Computed values

* CuBO2 [I-42d]: r2SCAN elastic constant C11 337 GPa, elastic constant C12 173 GPa, elastic constant C13 175 GPa, elastic constant C33 319 GPa, elastic constant C44 73.6 GPa, elastic constant C66 92.6 GPa
* RbCrSnSe4 [Pm]: r2SCAN+rVV10 density of states effective mass for electrons 0.84 m_0, effective conduction band density of states (300 K) 1.9e+19 cm^-3, energy difference from the first conduction band to the next with the same spin 1.11 eV, effective mass of a hole (m*_h) 1.0 m_0, valence band DOS mass 3.6 m_0, N_v at 300 K 1.7e+20 cm^-3
* Mg3Co2Mn2O8 [C2/m], ion: Cu, by: interstitial, directions: 1: a search for hops corrected in HSE06 (with a learned potential, which alone relaxed some or all structures) HSE06 diffusion barrier for interstitial copper along the most favourable path 3.99 eV
* Ba3Lu4O9 [R3], XPS Lu 4d signal, reference: lutetium, in space group 194: r2SCAN shift in binding energy -1.71 eV, initial-state shift -3.60 eV, BE shift due to core-hole screening 1.89 eV
* ordered Al1.5Ga0.5S3 [P1]: PET-OMat-S+D3(BJ) (machine-learned potential) volume per atom 21.0 Å3/atom
* Y2NiMnO6 [P21/c]: r2SCAN ρ 5.97 g/cm3, energy above the convex hull of competing phases -41 meV/atom, atomization energy per atom 6.18 eV/atom
* AsSO5 [P-1]: r2SCAN shifted to the HSE06 gap direct optical absorption onset E_onset at 1 μm⁻¹ 3.03 eV, computed offset of the absorption onset above the band gap 0.00 eV, direct optical absorption onset E_onset at 10 μm⁻¹ 3.43 eV, α at 589 nm (direct transitions only) 0.00 per μm, limiting efficiency of a 0.5-micrometre-thick solar cell based on the direct absorption spectrum 4.2 %
* LaCuMgS3 [P21/m], (101) facet, terminated by S over Mg, from the bulk band edges: HSE06 surface electron affinity χ 4.04 eV